Computed values

trigonal In<sub>2</sub>V<sub>4</sub>CN (10-10) in P-3m1 (d<sub>slab</sub> = 5.2 Å) was studied in PBEsol+DMFT, where its linear specific heat coefficient γ equals 46.144 mJ/(mol K²). orthorhombic Ir<sub>3</sub>Co<sub>3</sub>Cr<sub>2</sub> in Fmmm was studied in PBEsol+DMFT, where its linear specific heat coefficient γ equals 55.304 mJ/(mol K²). Within PBEsol+DMFT, orthorhombic VSc<sub>4</sub>P<sub>5</sub> in Immm is found to have a linear specific heat coefficient γ of 39.90 mJ/(mol K²). Within PBEsol+DMFT, tetragonal InMnNb<sub>2</sub> in P4/mmm (biaxially strained by -0.5% in the (001) plane) is found to have a linear specific heat coefficient γ of 9.444 mJ/(mol K²). hexagonal AlNbTi in P6<sub>3</sub>/mmc was studied in PBEsol+DMFT, where its linear specific heat coefficient γ equals 3.096 mJ/(mol K²). HfNi2Si2 in I4/mmm was studied in PBEsol+DMFT, where its linear specific heat coefficient γ equals 5.780 mJ/(mol K²). Within PBEsol+DMFT, tetragonal Mn<sub>5</sub>Hf<sub>4</sub>Y in P4/mmm is found to have a linear specific heat coefficient γ of 91.75 mJ/(mol K²). Within PBEsol+DMFT, the (001) surface of ZrTiN2 in I41/amd (4.4 Å film) is found to have a linear specific heat coefficient γ of 5.640 mJ/(mol K²). monoclinic TaSn<sub>2</sub>VTe<sub>2</sub>Se<sub>6</sub> in Pm was studied in PBEsol+DMFT, where its linear specific heat coefficient γ equals 33.42 mJ/(mol K²). Within PBEsol+DMFT, monoclinic Ni<sub>3</sub>PdTiZr<sub>2</sub>P<sub>4</sub> in Pm is found to have a linear specific heat coefficient γ of 6.86 mJ/(mol K²). Within PBEsol+DMFT, a slab cut parallel to the (110) plane of Pt<sub>4</sub>Rh (~9 Å thick ({210} of the parent cubic lattice), outermost Pt replaced by Pd) is found to have a linear specific heat coefficient γ of 23.535 mJ/(mol K²). Within PBEsol+DMFT, trigonal Pt<sub>2</sub>Ti<sub>2</sub>VS<sub>10</sub> in P-3m1 is found to have a linear specific heat coefficient γ of 35.18 mJ/(mol K²). RuCo5Al4 in P4/mmm (at 5 GPa) was studied in PBEsol+DMFT, where its linear specific heat coefficient γ equals 36.35 mJ/(mol K²). Within PBEsol+DMFT, triclinic GaPd<sub>8</sub>Te<sub>2</sub> in P-1 is found to have a linear specific heat coefficient γ of 8.70 mJ/(mol K²). Within PBEsol+DMFT, HfTi3C3Si in R3m (-0.5% uniaxial strain along [0001]) is found to have a linear specific heat coefficient γ of 5.936 mJ/(mol K²). Within PBEsol+DMFT, tetragonal SnFe<sub>2</sub>Ti in P4/mmm is found to have a linear specific heat coefficient γ of 2.088 mJ/(mol K²).